compound & space group & functional & result \\
\hline
Be$_{2}$CdSTe$_{2}$ & C222 & DFT-r2SCAN & unit cell volume 257.3 Å³; number of atoms in the cell 12; volume per atom 21.44 Å³ \\
CoGe$_{4}$Hf$_{4}$Ni$_{3}$ & I$\bar{4}$2m & PET-OMat-S (machine-learned potential) & unit-cell volume 375.0 Å³; number of formula units Z 2; volume per atom 15.62 Å³ \\
C$_{5}$Mo$_{3}$W$_{2}$ & P$\bar{6}$m2 & DFT-r2SCAN & conventional cell volume 103.7 Å³; number of formula units Z 1 \\
Ba$_{2}$MoNbO$_{6}$ & Fm$\bar{3}$m & DFT-HSE06 & volume of the unit cell 546.0 Å³; number of atoms in the cell 40 \\
CoSn$_{2}$Ti$_{6}$ & P$\bar{6}$2m & DFT-r2SCAN & cell volume 157.5 Å³; number of atoms in the cell 9; volume per atom 17.50 Å³ \\
CaZrAs & I4/mmm & DFT-r2SCAN & conventional cell volume (Z = 4) 278.9 Å³ \\
AsGa$_{4}$N$_{3}$ & Cm & DFT-r2SCAN & volume of the conventional unit cell 222.7 Å³; number of formula units Z 2 \\
Cl$_{4}$K$_{2}$NpO$_{2}$ & C2/m & r²SCAN+rVV10 & volume of the conventional unit cell 428.8 Å³; number of formula units Z 2; volume per atom 23.82 Å³ \\
Ag$_{2}$BaSiTe$_{4}$ & I$\bar{4}$2m & r²SCAN+rVV10 & conventional cell volume 503.8 Å³; number of formula units Z 2; volume per atom 31.49 Å³ \\
Li3SmTl4 & Pmma & DFT-r2SCAN & unit cell volume (Z = 2) 365.8 Å³ \\
Hf2PtNiSi4 & Pm & PET-OMat-S (machine-learned potential) & cell volume (8 atoms) 120.2 Å³ \\
CsScCdCl6 & P312 & PET-MAD-S 1.6 (machine-learned potential) & unit-cell volume (9 atoms) 299.6 Å³; volume per atom 33.29 Å³ \\
CuMg$_{4}$Ni$_{2}$Pd & C2/m & MACE-MPA-0 (machine-learned potential) & conventional cell volume (Z = 2) 241.2 Å³ \\
AgAuZr & I4mm & DFT-PBEsol & conventional cell volume (6 atoms) 109.5 Å³ \\
wurtzite mercury(II) sulfide & P6$_{3}$mc & PET-OMat-S (machine-learned potential) & unit cell volume (Z = 2) 108.1 Å³; volume per atom 27.01 Å³ \\
C$_{2}$NaO$_{2}$ & C2/m & DFT-r2SCAN & unit cell volume 246.9 Å³; number of atoms in the cell 20; volume per atom 12.34 Å³ \\
PdCoSn2Sb4 & C2/m & DFT-PBE & unit cell volume (Z = 4) 811.2 Å³ \\
CoIr$_{4}$Ru$_{3}$ & Amm2 & SevenNet-l3i5 (machine-learned potential) & unit cell volume 222.6 Å³; number of atoms in the cell 16 \\
Fe$_{5}$Mn$_{2}$Ti & I4/mmm & SevenNet-l3i5 (machine-learned potential) & unit-cell volume (Z = 2) 184.5 Å³ \\
Al2GaBAs4 & P-42m & MACE-MPA-0 (machine-learned potential) & unit cell volume 168.3 Å³; number of atoms in the cell 8 \\
La2S2HF & Pmmn & DFT-HSE06 & cell volume V (12 atoms) 225.1 Å³ \\
SSeZn$_{2}$ & P$\bar{4}$m2 & MACE-MPA-0 (machine-learned potential) & unit cell volume 87.72 Å³; number of formula units Z 1 \\
Cs$_{3}$O$_{6}$PuTl$_{2}$ & C2/m & r²SCAN+U & volume of the unit cell (Z = 2) 532.3 Å³; volume per atom 22.18 Å³ \\
titanium(IV) oxide-II & Pbcn & PBE+U & cell volume V 128.1 Å³; number of formula units Z 4 \\
pyrite-type manganese ditelluride & - & SCAN & cell volume 326.2 Å³; number of formula units Z 4 \\
SeI3 & C2/m & optB86b-vdW & volume of the unit cell 635.0 Å³; number of formula units Z 4 \\
CaRuY$_{2}$ & P4/mmm & LAK & unit cell volume 118.9 Å³; number of formula units Z 1 \\
AlW$_{5}$ & C2/m & DFT-PBEsol & conventional cell volume (Z = 2) 186.1 Å³ \\
CdHg$_{2}$MgSe$_{4}$ & I$\bar{4}$2m & r²SCAN+rVV10 & unit cell volume (16 atoms) 448.8 Å³ \\
Ir$_{2}$SnTe & P$\bar{6}$m2 & DFT-r2SCAN & unit cell volume 78.96 Å³; number of formula units Z 1 \\
C$_{2}$H$_{6}$Hg & P2$_{1}$/c & rVV10 & cell volume V (Z = 2) 192.9 Å³; volume per atom 10.72 Å³ \\
Li$_{2}$MgO$_{2}$ & P2$_{1}$/c & DFT-r2SCAN & unit cell volume (Z = 4) 186.6 Å³ \\